DFT results

1. V3Zn intermetallic in Pm-3m, No. 221, FM: LDA DOS within ~0.4 eV of E_F 1.270 states/eV per atom, largest on-site spin moment 0.000 μB
2. Fr2KPdF6 (francium potassium palladium fluoride) in I4/mmm, No. 139: r2SCAN computed band gap 1.15 eV